Zn8Zr3Sc (P3m1) / r2SCAN / number of 3d electrons per scandium atom in filled states 2.2 / centroid of the occupied Sc 3d PDOS (EF = 0) -1.24 eV / number of 4d electrons per zirconium atom in filled states 3.6 / centroid of the occupied Zr 4d PDOS (EF = 0) -1.55 eV / number of 3d electrons per zinc atom in filled states 9.9 / centroid of the occupied Zn 3d PDOS (EF = 0) -7.33 eV
Pt2CoV (P4/mmm) / r2SCAN / number of 3d electrons per vanadium atom in filled states 3.8 / centroid of the occupied V 3d PDOS (EF = 0) -2.38 eV / number of 3d electrons per cobalt atom in filled states 7.7 / centroid of the occupied Co 3d PDOS (EF = 0) -2.59 eV / number of 5d electrons per platinum atom in filled states 8.9 / centroid of the occupied Pt 5d PDOS (EF = 0) -4.32 eV
CoIrAl2 (P4/mmm) / r2SCAN / number of 3d electrons per cobalt atom in filled states 8.1 / centroid of the occupied Co 3d PDOS (EF = 0) -1.96 eV / number of 5d electrons per iridium atom in filled states 8.2 / centroid of the occupied Ir 5d PDOS (EF = 0) -3.67 eV / number of 3p electrons per aluminum atom in filled states 2.2 / centroid of the occupied Al 3p PDOS (EF = 0) -4.77 eV
ScCo4In (P63mc) / r2SCAN / number of 5p electrons per indium atom in filled states 2.8 / centroid of the occupied In 5p PDOS (EF = 0) -3.49 eV
Y2CaF8 (Fmm2) / r2SCAN / number of 4d electrons per yttrium atom in filled states 0.9 / occupied Y 4d band centre relative to the VBM -2.11 eV / number of 2p electrons per fluorine atom in filled states 5.6 / occupied F 2p band centre relative to the VBM -1.33 eV
NiAuGe2 (P-3m1) / r2SCAN / number of 3d electrons per nickel atom in filled states 8.9 / centroid of the occupied Ni 3d PDOS (EF = 0) -2.40 eV / number of 5d electrons per gold atom in filled states 9.5 / centroid of the occupied Au 5d PDOS (EF = 0) -5.23 eV / number of 4s electrons per germanium atom in filled states 1.6 / centroid of the occupied Ge 4s PDOS (EF = 0) -8.80 eV
Ru2BaGe2 (I4/mmm) / r2SCAN / number of 4p electrons per germanium atom in filled states 2.9 / centroid of the occupied Ge 4p PDOS (EF = 0) -2.96 eV
Sn4Pt2Sr (Pnma) / r2SCAN / number of 5d electrons per platinum atom in filled states 9.1 / centroid of the occupied Pt 5d PDOS (EF = 0) -3.90 eV / number of 5s electrons per tin atom in filled states 1.6 / centroid of the occupied Sn 5s PDOS (EF = 0) -7.57 eV / number of 5p electrons per tin atom in filled states 2.7 / centroid of the occupied Sn 5p PDOS (EF = 0) -3.62 eV